First-principles data

SevenNet-l3i5 (machine-learned potential) run on In2Al2GaN4As (Imm2) (remark: without LO-TO splitting) finished: highest zone-center phonon = 589 cm-1
PET-MAD-S 1.6 (machine-learned potential) run on Ge2SSe3 (No. 2) (remark: doubtful: it includes the strain energy of another functional's geometry) finished: formation energy = -0.18 eV/atom
HSE06 run on Mn4WNb (No. 164), +2% (0001) biaxial strain finished: energy relative to the unstrained cell = 14.59 meV/atom, mean in-plane stress, positive in tension = 9.365 GPa
HSE06 + SOC run on InAlN (18.75% In)–InGaN (18.75% In) heterointerface, coherently strained to (10−10)-oriented GaN finished: electron barrier from the first layer into the second = -0.705 eV, calculated first layer's gap = 3.589 eV, calculated second layer's gap = 2.484 eV
HSE06 run on InAsSe(0 0 1) slab (No. 62), Se termination above In, from the bulk band edges finished: surface ionization energy = 5.43 eV
r2SCAN run on Co4MgScB4(1 0 1) slab (No. 11), without spin polarization finished: work function = 4.00 eV
HSE06 run on NiMn2O8 (No. 147) finished: magnetic moment = 0.18 μB/atom
r2SCAN run on promethium oxide (No. 206) (remark: 4f levels left out) finished: calculated band gap = 4.22 eV
r²SCAN+rVV10 run on CuY8Te4Se3 (No. 166) finished: width of hyperbolic range = 0.00 eV, mean interband ε2 from 800 to 2500 nm = 23
r2SCAN run on GaZn2Sr2 (No. 12) finished: magnetisation = 0.018 T, spin polarisation at Fermi level = 5 %
PBEsol run on AuGe4 (No. 68), +1.2% (010) biaxial strain finished: density of states within about 0.2 eV of the Fermi level = 0.382 states/eV per atom, energy relative to the unstrained cell = 1.526 meV/atom, mean in-plane stress, positive in tension = 1.034 GPa
r²SCAN with HSE06 band edges run on Pt3Mg2O8 (No. 12), scandium-for-magnesium substitution finished: zero phonon line (hole capture at charge 0) = 2.01 eV
r²SCAN+U run on NiBiO4 (No. 109) finished: calculated least direct gap = 0.30 eV, calculated band gap with spin-orbit coupling = 0.33 eV
r2SCAN run on Zr5Si3C (No. 193) finished: magnetic moment = 0.00 μB/atom
HSE06 run on AlCuFrF6 (No. 74) finished: sizes of the largest moments within atomic spheres (Cu) = 0.84 μB
r2SCAN run on NdMn2Si2 (I4/mmm), (101) surface, ending in half a plane of Nd over Mn finished: surface energy = 1.66 J/m2